Computed values

With r2SCAN+rVV10, we obtain for Pu3TeBr7 (space group P3m1) a unit cell volume of 409.4 Å³ and a number of formula units Z of 1. With r2SCAN+rVV10, we obtain for TlIn3S5 (space group C2/m) a conventional cell volume of 853.2 Å³ and a number of formula units Z of 4. Calculations on RbH2ZnOI3 (space group Cc) with PBEsol yield a unit-cell volume of 912.8 Å³ and a number of formula units Z of 4. With AM05, we obtain for Ca2TiO4 (space group Pbam) a volume of the unit cell (14 atoms) of 168.4 Å³.